crystal; space group; theory; remark; cell volume [Å³]; number of formula units Z
monoclinic HfO2; P2_1/c, monoclinic; DFT (PBEsol); doubtful; 137.1; 4
Sc5SiSe5; C2/m, monoclinic; DFT (r2SCAN); -; 484.2; 2